Calculated properties

| compound | symmetry | functional | remark | result |
|---|---|---|---|---|
| gamma-GeSe | - | BEEF-vdW | doubtful: it relaxed to a cell whose proportions differ from the given one's by over 8% | volume of the unit cell 218.7 Å³; number of atoms in the cell 8 |
| CdPb4S5 | P-6m2 | PBEsol | - | volume of the unit cell (Z = 2) 598.5 Å³ |
| Bi2Sb2Se3 | R-3m | r2SCAN+D4 | - | volume of the unit cell (hexagonal axes, Z = 6) 1262 Å³ |
| WSiGe | P3212 | PBEsol | - | volume of the unit cell (Z = 3) 126.9 Å³; volume per atom 14.10 Å³ |